DFT results

VRh5 (Cmmm) | DFT-r2SCAN | stiffness matrix element C44: 191 GPa | stiffness matrix element C55: 207 GPa | stiffness matrix element C66: 193 GPa
La₂Pd₃AuSn₄ (P-4m2, #115) | DFT-r2SCAN | L*: 77 | CIE 1976 a* coordinate: 0.00 | CIELAB b*: 15 | CIELAB chroma C*: 15
rock salt NbC | MS2 (remark: the same as its TO mode, since it is a metal in this method) | ω_LO(Γ): 544 cm-1
wurtz-stannite Cu₂ZnSiS₄ | DFT-r2SCAN | maximum polar-mode LO frequency ω_LO: 540 cm-1
YCo3ZnB (P6/mmm) | DFT-r2SCAN | Curie transition temperature: 271 K | magnetic transition temperature from mean-field theory (MFT): 399 K | T_CW: 399 K | total magnon bandwidth W_mag: 562 meV
NaAsS₂ (P2₁/c, #14) | r2SCAN shifted to the HSE06 gap | index of refraction at 589 nm along a principal axis tilted 17° from a: 2.53 | refractive index along the b axis at 589 nm: 2.69 | index of refraction at 589 nm for light polarized 17° from the c-axis: 2.88
Cu₂Cr₃AsS₈ (R-3m, #166), neutral sulfur vacancy (next to 3 Cr and 1 Cu), periodic cell with 28 atoms | HISS | total spin magnetic moment of the cell: 16.23 μ_B | highest spin magnetic moment among all atomic sites: 2.897 μ_B
wurtzite ZnO (P6₃mc, #186), copper interstitial defect | r2SCAN with HSE06 band edges | number of unpaired electrons per defect of charge +2: 1 | number of unpaired electrons per defect of charge +1: 0.00
Fe₉Al₁₃Ge₂ (C2/m, #12) | DFT-r2SCAN | crystal density: 5.54 g/cm³ | energy relative to competing phases: 50 meV atom⁻¹ | atomisation energy per atom: 4.20 eV per atom | total DOS at the Fermi energy: 0.20 per eV per atom
SrIrGe₂ (R-3m, #166), (0001) plane strained biaxially by +2.25% | DFT-HSE06 | lowest q = 0 optical phonon frequency ν_opt (minus sign if imaginary): 43.27 cm-1
RbKTl₂BrCl₃ (Pm, #6) | DFT-PBEsol | mean clamped-ion dielectric constant: 3.312 | directionally averaged long-wavelength refractive index: 1.820
Sr₃Pd (Cmcm, #63) | r2SCAN+rVV10 | shear modulus μ: 10.6 GPa | Young's modulus: 27.0 GPa | Poisson ratio: 0.27 | crystal density: 3.96 g/cm³ | bulk modulus: 19.0 GPa | A^U: 0.50
BaSn₆Te₈ (P-3, #147) | r2SCAN+rVV10 | Drude plasma energy ħΩ_p: 1.73 eV | RMS Fermi velocity: 2.91 ×10⁵ m/s | ρ_0λ product: 52.1 ×10⁻¹⁶ Ω m² | minimum plasma energy ħω_p: 1.32 eV | plasma frequency along the direction where it is highest: 2.34 eV | resistivity × MFP along the best axis: 31.8 ×10⁻¹⁶ Ω m²
BaCaAl4 (P-3m1) | DFT-r2SCAN | Drude plasma energy ħΩ_p: 4.10 eV | RMS Fermi velocity: 5.50 ×10⁵ m/s | ρ_0λ product: 17.3 ×10⁻¹⁶ Ω m² | minimum plasma energy ħω_p: 3.35 eV | plasma frequency along the direction where it is highest: 4.43 eV | resistivity × MFP along the best axis: 15.1 ×10⁻¹⁶ Ω m²
ScIr4CuGa2 (P4/mmm) | DFT-r2SCAN | reflectivity (450 nm): 55 % | reflectivity (550 nm): 48 % | reflectivity (633 nm): 47 % | reflectivity (650 nm): 47 %
Sr₂Rh₃Sn₄ (Fmmm, #69) | DFT-r2SCAN | hyperbolic bandwidth: 0.00 eV | mean imaginary part of the interband dielectric function from 800 to 2500 nm: 32
Sr₂PtO₄ (Cmce, #64) | DFT-r2SCAN | convex hull distance ΔE_hull: 27 meV atom⁻¹ | atomisation energy per atom: 5.04 eV per atom | crystal density: 7.32 g/cm³ | formation energy E_f calculated with spin–orbit coupling (SOC): -2.110 eV per atom
BaCuVS₃ (Cmcm, #63) | DFT-r2SCAN | crystal density: 4.77 g/cm³
Cu₂AuGa₂ (C2/m, #12) | DFT-r2SCAN | Cu 3d electron count per atom (filled states): 9.7 | occupied Cu 3d band centre relative to E_F: -3.37 eV | Au 5d electron count per atom (filled states): 9.6 | occupied Au 5d band centre relative to E_F: -5.00 eV | Ga 4s electron count per atom (filled states): 1.3 | occupied Ga 4s band centre relative to E_F: -6.58 eV
Ni₂Pt₃Ag (P4/mmm, #123) | DFT-r2SCAN | stiffness matrix element C11: 335 GPa | stiffness matrix element C12: 124 GPa | stiffness matrix element C13: 168 GPa | stiffness matrix element C33: 247 GPa | stiffness matrix element C44: 84.6 GPa | stiffness matrix element C66: 58.1 GPa
RbPSe₂S (Immm, #71) | r2SCAN+rVV10 shifted to the HSE06 gap | computed E_onset − E_g: 0.29 eV | threshold energy for direct absorption of 10 per micrometer: 2.99 eV | 589 nm absorption coefficient due to k-conserving transitions: 0.70 per μm | ideal solar cell efficiency for a 0.5 μm thick absorber with direct absorption only: 16.8 %
SnGe₃O₈ (Cmmm, #65) | r2SCAN+rVV10 (remark: doubtful: it includes the strain energy of another functional's geometry) | E_form: -1.92 eV per atom
C₂H₁₄N₆O₆P₂Zn (Fdd2, #43) | r2SCAN+rVV10 | electric field gradient V_zz at P: -2.02 ×10²¹ V/m² | quadrupole asymmetry parameter for phosphorus: 0.77
Sr₂InPbP (P2₁/m, #11) | r2SCAN+rVV10 | electric field gradient V_zz at In: 22.1 ×10²¹ V/m² | quadrupole asymmetry parameter for indium: 0.29 | In quadrupolar coupling constant C_Q (absolute value): 413 MHz | highest pure quadrupole resonance frequency of indium: 68.4 MHz | electric field gradient V_zz at Pb: -20.5 ×10²¹ V/m² | quadrupole asymmetry parameter for lead: 0.04